Simulation summary

Task: estimate the DFT-r2SCAN result for hexagonal Nb4SnC2N (space group P-6m2, hexagonal).
Answer: cell volume 108.4 Å³ and number of atoms in the cell 8

Task: estimate the DFT-PBEsol result for ruarsite (RuAsS).
Answer: cell volume 191.1 Å³, number of formula units Z 4 and volume per atom 15.92 Å³

Q: What does SCAN give for half-Heusler TiCoSb?
A: The cell volume (Z = 4) is 196.9 Å³.

Q: What does PBE+U give for AgHgFeF6 (space group P-31c)?
A: The cell volume (18 atoms) is 267.8 Å³.

Q: What does HSE06+D3 give for triclinic In3Ga3SeS2Te3 (space group P1, triclinic)?
A: The cell volume (Z = 1) is 356.0 Å³.

Task: estimate the DFT (LDA) result for tetragonal HfSiO (space group P4/nmm, tetragonal).
Answer: cell volume (6 atoms) 74.75 Å³

Q: What does OFR2 give for ZrAgSn (space group I4mm)?
A: The cell volume is 123.3 Å³, the number of atoms in the cell is 6 and the volume per atom is 20.56 Å³.

Task: estimate the DFT-PBE result for orthorhombic Li2Sn2O5 (space group Ccc2, orthorhombic).
Answer: cell volume 569.5 Å³ and number of formula units Z 4